Computed values

compound, symmetry, method, result
RbMnZrS3, Cmcm, r2SCAN meta-GGA, ħω_p 2.11 eV; root-mean-square Fermi velocity 4.33 ×10⁵ m/s; ρλ 49.8 ×10⁻¹⁶ Ω m²; minimum plasma energy ħω_p 0.18 eV; maximum Drude plasma frequency 3.09 eV; ρ_0λ along the best axis 25.0 ×10⁻¹⁶ Ω m²
Nb2IrPd intermetallic, "P4/mmm, tetragonal", r2SCAN meta-GGA, ħω_p 6.46 eV; root-mean-square Fermi velocity 5.64 ×10⁵ m/s; ρλ 7.09 ×10⁻¹⁶ Ω m²; minimum plasma energy ħω_p 5.43 eV; maximum Drude plasma frequency 6.93 eV; ρ_0λ along the best axis 6.19 ×10⁻¹⁶ Ω m²
zirconium cobalt silicide (ZrCoSi2), "Immm, orthorhombic", r2SCAN meta-GGA, ħω_p 2.85 eV; root-mean-square Fermi velocity 3.92 ×10⁵ m/s; ρλ 25.6 ×10⁻¹⁶ Ω m²; minimum plasma energy ħω_p 2.60 eV; maximum Drude plasma frequency 3.22 eV; ρ_0λ along the best axis 20.3 ×10⁻¹⁶ Ω m²
Hf5Rh4Pd intermetallic, "P4/mmm, tetragonal", r2SCAN meta-GGA, ħω_p 5.74 eV; root-mean-square Fermi velocity 5.55 ×10⁵ m/s; ρλ 8.55 ×10⁻¹⁶ Ω m²; minimum plasma energy ħω_p 3.53 eV; maximum Drude plasma frequency 6.57 eV; ρ_0λ along the best axis 6.62 ×10⁻¹⁶ Ω m²
Sc2Rh4ZnIn intermetallic, "P4/mmm, tetragonal", r2SCAN meta-GGA, ħω_p 4.33 eV; root-mean-square Fermi velocity 5.80 ×10⁵ m/s; ρλ 16.1 ×10⁻¹⁶ Ω m²; minimum plasma energy ħω_p 4.31 eV; maximum Drude plasma frequency 4.36 eV; ρ_0λ along the best axis 15.9 ×10⁻¹⁶ Ω m²
Sr2Pt3Ga4Al intermetallic, "P-4m2, tetragonal", r2SCAN meta-GGA, ħω_p 4.86 eV; root-mean-square Fermi velocity 6.21 ×10⁵ m/s; ρλ 13.2 ×10⁻¹⁶ Ω m²; minimum plasma energy ħω_p 2.85 eV; maximum Drude plasma frequency 5.60 eV; ρ_0λ along the best axis 10.1 ×10⁻¹⁶ Ω m²
Ca3Ag2Al intermetallic, "P4/mmm, tetragonal", r2SCAN meta-GGA, ħω_p 5.36 eV; root-mean-square Fermi velocity 6.68 ×10⁵ m/s; ρλ 13.4 ×10⁻¹⁶ Ω m²; minimum plasma energy ħω_p 4.52 eV; maximum Drude plasma frequency 5.73 eV; ρ_0λ along the best axis 11.6 ×10⁻¹⁶ Ω m²
cesium actinium fluoride (Cs5Ac2F12), "C2/m, monoclinic", r2SCAN meta-GGA, ħω_p 0.26 eV; root-mean-square Fermi velocity 0.29 ×10⁵ m/s; ρλ 229 ×10⁻¹⁶ Ω m²; minimum plasma energy ħω_p 0.20 eV; maximum Drude plasma frequency 0.33 eV; ρ_0λ along the best axis 152 ×10⁻¹⁶ Ω m²
Ag4Zn intermetallic, "I4/m, tetragonal", r2SCAN meta-GGA, ħω_p 9.09 eV; root-mean-square Fermi velocity 14.2 ×10⁵ m/s; ρλ 8.58 ×10⁻¹⁶ Ω m²; minimum plasma energy ħω_p 9.04 eV; maximum Drude plasma frequency 9.11 eV; ρ_0λ along the best axis 8.58 ×10⁻¹⁶ Ω m²
AgAu4Bi intermetallic, "P6/mmm, hexagonal", r2SCAN meta-GGA, ħω_p 7.02 eV; root-mean-square Fermi velocity 11.0 ×10⁵ m/s; ρλ 11.3 ×10⁻¹⁶ Ω m²; minimum plasma energy ħω_p 6.13 eV; maximum Drude plasma frequency 7.43 eV; ρ_0λ along the best axis 10.3 ×10⁻¹⁶ Ω m²
LaAu6, C2/c, r2SCAN meta-GGA, ħω_p 3.58 eV; root-mean-square Fermi velocity 5.24 ×10⁵ m/s; ρλ 22.5 ×10⁻¹⁶ Ω m²; minimum plasma energy ħω_p 2.79 eV; maximum Drude plasma frequency 4.60 eV; ρ_0λ along the best axis 15.0 ×10⁻¹⁶ Ω m²
Pd9ZnBi2 intermetallic, "P4/mmm, tetragonal", r2SCAN meta-GGA, ħω_p 2.02 eV; root-mean-square Fermi velocity 2.94 ×10⁵ m/s; ρλ 43.1 ×10⁻¹⁶ Ω m²; minimum plasma energy ħω_p 1.98 eV; maximum Drude plasma frequency 2.09 eV; ρ_0λ along the best axis 40.3 ×10⁻¹⁶ Ω m²
ytterbium silver germanide (YbAgGe), "P-62m, hexagonal", r2SCAN meta-GGA, ħω_p 2.82 eV; root-mean-square Fermi velocity 1.74 ×10⁵ m/s; ρλ 17.8 ×10⁻¹⁶ Ω m²; minimum plasma energy ħω_p 2.46 eV; maximum Drude plasma frequency 3.42 eV; ρ_0λ along the best axis 12.5 ×10⁻¹⁶ Ω m²
TaPdGe, Pnma, r2SCAN meta-GGA, ħω_p 2.97 eV; root-mean-square Fermi velocity 3.25 ×10⁵ m/s; ρλ 19.2 ×10⁻¹⁶ Ω m²; minimum plasma energy ħω_p 2.57 eV; maximum Drude plasma frequency 3.25 eV; ρ_0λ along the best axis 15.5 ×10⁻¹⁶ Ω m²
ZrCu2Zn intermetallic, "P63/mmc, hexagonal", r2SCAN meta-GGA, ħω_p 4.10 eV; root-mean-square Fermi velocity 4.38 ×10⁵ m/s; ρλ 13.3 ×10⁻¹⁶ Ω m²; minimum plasma energy ħω_p 3.38 eV; maximum Drude plasma frequency 4.41 eV; ρ_0λ along the best axis 11.5 ×10⁻¹⁶ Ω m²
FeOs2Be3 intermetallic, "P63/mmc, hexagonal", r2SCAN meta-GGA, ħω_p 3.33 eV; root-mean-square Fermi velocity 2.54 ×10⁵ m/s; ρλ 12.3 ×10⁻¹⁶ Ω m²